Calculations on ThNiCu (space group P-6m2) with DFT (r2SCAN) yield a unit cell volume (3 atoms) of 56.04 Å³ and a volume per atom of 18.68 Å³.

Calculations on Co₂ZrHfAs₂ (space group No. 115) with DFT (PBEsol) yield a unit cell volume of 95.27 Å³ and a number of formula units Z of 1.

Calculations on Ti3Ru2Cu (space group P-3m1) with DFT (r2SCAN) yield a cell volume V of 86.50 Å³ and a number of formula units Z of 1.

With DFT (PBEsol), we obtain for brownmillerite In₂Ba₂O₅ a volume of the unit cell (36 atoms) of 604.8 Å³.

With DFT (PBEsol), we obtain for Al4SiO8 (space group C2/m) a unit cell volume (26 atoms) of 249.2 Å³ and a volume per atom of 9.586 Å³.

With PET-OMat-S (machine-learned potential), we obtain for NiAs-type AlAs (space group No. 194) a unit-cell volume of 74.85 Å³, a number of atoms in the cell of 4 and a volume per atom of 18.71 Å³.

With SCAN+rVV10, we obtain for TiSi₄C₅ (space group No. 156) a volume of the conventional unit cell (10 atoms) of 108.2 Å³.

Calculations on GaAu₅ (space group No. 155) with MACE-MPA-0 (machine-learned potential) yield a unit-cell volume (hexagonal axes) of 322.3 Å³, a number of formula units Z of 3 and a volume per atom of 17.91 Å³.

Calculations on BaNaP₃O₉ (space group No. 19) with hybrid DFT (HSE06) yield a volume of the conventional unit cell of 808.6 Å³ and a number of formula units Z of 4.

With MACE-MPA-0 (machine-learned potential), we obtain for ZnSiAs₂ (space group No. 160) a unit-cell volume (hexagonal axes) of 272.1 Å³, a number of atoms in the cell of 12 and a volume per atom of 22.68 Å³.

With DFT-LDA, we obtain for GaIn₃SbP₃ (space group No. 160) a cell volume (hexagonal axes) of 610.6 Å³ and a number of formula units Z of 3.

With DFT (r2SCAN), we obtain for MgNa₂Si (space group No. 129) a unit cell volume (8 atoms) of 166.1 Å³.

Calculations on TaIn₂Br₈ (space group No. 2) with r2SCAN+rVV10 yield a volume of the conventional unit cell (11 atoms) of 355.9 Å³.

Calculations on NiSc₂Ge₆ (space group No. 12) with BEEF-vdW yield a unit cell volume (36 atoms) of 649.8 Å³.

With MACE-MPA-0 (machine-learned potential), we obtain for ordered Zr₀.₂₅Ti₀.₇₅O₂ (space group No. 121) a volume of the conventional unit cell (24 atoms) of 259.4 Å³ and a volume per atom of 10.81 Å³.

With hybrid DFT (HSE06), we obtain for SbSO (space group I4/mmm) a conventional cell volume of 206.6 Å³ and a number of atoms in the cell of 12.

Calculations on Ni₂TiSi (space group No. 225) with OFR2 yield a cell volume (Z = 4) of 188.2 Å³.

With r2SCAN+rVV10, we obtain for Mo₂ReS₃Se₂Te (space group No. 8) a volume of the unit cell of 363.6 Å³, a number of formula units Z of 2 and a volume per atom of 20.20 Å³.

With SG4, we obtain for Nb₁₂Li₇O₂₄ (space group No. 2) a conventional cell volume (43 atoms) of 463.1 Å³.

With B3LYP, we obtain for KZn₄B₃O₉ (space group No. 13) a cell volume (Z = 2) of 452.2 Å³.

Calculations on Zr2CrN3 (space group Immm) with MACE-MPA-0 (machine-learned potential) yield a unit cell volume of 134.1 Å³, a number of formula units Z of 2 and a volume per atom of 11.17 Å³.

With r2SCAN+rVV10, we obtain for VNbK₂Cl₆ (space group No. 164) a volume of the unit cell of 245.5 Å³, a number of formula units Z of 1 and a volume per atom of 24.55 Å³.

With PET-OMat-S (machine-learned potential), we obtain for In₇N₃Sb₄ (space group No. 146) a unit cell volume (hexagonal axes) of 1069 Å³ and a number of formula units Z of 3.

Calculations on EuNb2V2 (space group P-3m1) with DFT (r2SCAN) yield a conventional cell volume of 904.8 Å³ and a number of formula units Z of 8.